Computed values

[r²SCAN] Ni21Ge2B6 [Fm-3m, No. 225], V_Ge^{×} center, under germanium-rich conditions: E_f = 2.29 eV
[r²SCAN+rVV10] Li2In2BiSb [P4/nmm, No. 129]: density ρ = 5.73 g cm⁻³, E_coh = 2.56 eV atom⁻¹, DOS(E_F) = 0.328 per eV per atom
[GGA-PBEsol] Mg2GeSe4 [Fd-3m]: bulk modulus K = 60 GPa
[r²SCAN] Sc6Co5Pd [Cmmm, No. 65]: resistivity–mean free path product along the worst axis = 16.3 ×10⁻¹⁶ Ω m², transport spin polarization = 62 %
[r²SCAN+rVV10 with HSE06 band edges] P42/mnm MoO2(001) on R-3c Al2O3(01-12), fit 4 (remark: this method failed a lab check: a barrier's change between two metals on one substrate): Φ_Bn = 4.60 eV, Φ_Bp = 3.60 eV
[r²SCAN] BaMgAsF [P4/nmm]: ε_inf = 5.48, ε_ion = 8.02, real part of the refractive index = 2.34, Δn = 0.333, optical reflectivity at photon energies below E_g = 0.161, α_e = 13.3 Å³ per formula unit
[r²SCAN+U shifted to the HSE06 gap] Sr5Mn5O13 [P4/m, No. 83]: index of refraction at 589 nm for light polarized perpendicular to the c-axis = 3.14, refractive index at 589 nm for light polarized along c = 2.50
[r²SCAN] V2AuGe [Pmmn]: ΔH_f = -0.15 eV atom⁻¹
[r²SCAN+rVV10] Dy2(CN2)NCl [Cmmm, No. 65] (remark: 4f levels left out): calculated band gap = 2.14 eV
[r²SCAN, for the best-conducting or the mean polarisation] Ti2Nb2C3 [C2/m, No. 12] (remark: above a zero of ε1 at 0.80 eV that is too damped to count): energy of the lowest-lying plasmon mode for the most conducting or the mean polarization = 22.52 eV
[v2-sregTM] Zr3Ge2 [P4/mbm, No. 127], V_Zr^{×} center (4-fold site), simulation box of 30 atoms: average DOS within approximately ±0.4 eV of the Fermi level = 0.673 states/eV per atom
[r²SCAN] Ca3Mg2 [P4/mbm]: average partial charge on calcium by Bader partitioning = 1.15 e, average partial charge on magnesium by Bader partitioning = -1.72 e
[r²SCAN] Ba2MoO5 [Pna21, No. 33]: effective mass of electrons = 4.50 m_0
[r²SCAN+rVV10 with HSE06 band edges] cubic GaN(110)/cubic MgAl2O4(110) interface: valence band lineup (film measured from the substrate) = 1.94 eV, conduction band lineup (film measured from the substrate) = -2.32 eV
[r²SCAN] GaNbF6 [R-3, No. 148]: effective mass of holes in the a–b plane = 2.2 m_0, hole effective mass along c = 1.2 m_0
[r²SCAN+U] SrV2O5 [Pmmn, No. 59], at a temperature of 300 K: 50% quantile of the κ_L-weighted phonon frequency distribution = 65 1/cm, 90% quantile of the κ_L-weighted phonon frequency distribution = 350 1/cm
[r²SCAN] Zn11AlSn [C2/m, No. 12]: lightness (L*) = 95, CIE a* = 0.00, b* (CIELAB color) = 0.00, CIELAB chroma = 0.00
[r²SCAN] CuGaO2 [I-42d, No. 122]: solar-weighted absorptance of an optically thick sample = 84 %, fraction of daylight transmitted by a 10-nm-thick film = 85 %, width of the hyperbolic frequency range = 0.00 eV, mean ε2 over 800–2500 nm (interband only, no Drude term) = 5.6
[r²SCAN+rVV10] H3B3O6 [Pnma]: E above hull = 18 meV per atom, E_coh = 5.60 eV atom⁻¹, density ρ = 1.95 g cm⁻³; vs observed: density = 1.784 g/cm³ (orthorhombic, single crystal)
[r²SCAN] Zr3Cu4Al2 [C2/m, No. 12]: lightness (L*) = 75, CIE a* = 4, b* (CIELAB color) = 3, CIELAB chroma = 5
[r²SCAN] La4Al3O10 [I4/mmm, No. 139]: net magnetization = 0.00 μB per atom
[r²SCAN] Sr3Al4O9 [P-1, No. 2]: electron polaron coupling constant α = 2.64, polaronic binding energy of a conduction electron = 145 meV, electron polaron effective mass = 0.75 m_0, α_h = 11.6, mean polar LO phonon energy = 53 meV
[HSE] Sr2Zn6Ga3 [P-62m, No. 189], (10-10) slab, t_film = 6.7 Å (remark: doubtful: it includes the strain energy of another functional's geometry): γ_surf = 0.74 J/m²
[r²SCAN+rVV10] SrAl2Se2S2 [Cccm, No. 66]: C44 = 16.4 GPa, C55 = 26.7 GPa, C66 = 26.0 GPa